HgGdRbSe3 (Cmcm)
functional: r²SCAN+rVV10
shortest Hg–Se distance: 2.59 Å
shortest Gd–Se distance: 2.93 Å
shortest Rb–Se distance: 3.43 Å

AlSc3O6 (R3)
functional: MACE-MPA-0 (machine-learned potential)
elastic constant C44: 90.77 GPa
Hill-averaged Poisson ratio: 0.284
longitudinal acoustic velocity (polycrystalline average): 8.768 km s⁻¹
polycrystalline shear wave velocity: 4.817 km s⁻¹
elastic Debye temperature θD: 717.5 K

monolayer arsenene supported on NbSe2
functional: r²SCAN+rVV10
work per unit area to rigidly separate the interface: 0.306 J m-2
interfacial spacing: 3.224 Å
contact work function: 5.802 eV
change in vacuum level upon adsorption of the 2D material: -0.582 eV

PaBC (Cmcm)
functional: DFT-r2SCAN
formation energy per atom: -0.72 eV per atom

In2NP (P3m1), P = 1.5 GPa
functional: BEEF-vdW
min. optical phonon freq. at Γ (imag. as negative): 32.11 cm-1

SnPdTi (P6_3/mmc)
functional: DFT-r2SCAN
absolute value of eQV_zz/h at the palladium nucleus: 30.0 MHz
highest nuclear quadrupole resonance frequency of palladium: 9.01 MHz
principal EFG component Vzz at the Sn site: 16.4 ×10²¹ V/m²
ηQ(Sn): 0.02

Bi3SbTe6 (R-3m)
functional: r²SCAN+rVV10
lattice thermal conductivity along the a axis at 300 K from the Boltzmann transport equation with r2SCAN: 1.57 W/mK
b-axis κl at T = 300 K obtained by solving the BTE with the r²SCAN functional: 1.57 W/mK
lattice thermal conductivity along [001] at 300 K obtained by solving the BTE with r2SCAN force constants: 0.59 W/mK
phonon mean-free-path at a normalised accumulated thermal conductivity of 0.5 at 300 K (Peierls–Boltzmann equation, r²SCAN): 32.2 nm
isotope-pure κph at T = 300 K, averaged over directions (BTE, r2SCAN): 1.25 W/mK
fractional four-phonon contribution to the inverse lifetime of heat-carrying phonons at 300 K from Boltzmann transport theory at the r2SCAN level: 6.6 %
measured: Bi1.5Sb0.5Te3 (alloy, R-3m): thermal conductivity 0.79 W/(m K) (single crystal, in the basal plane, 298 K, lattice part, p-type)

NdPS (Pnma)
functional: DFT-HSE06
remark: 4f levels left out
theoretical Eg: 0.76 eV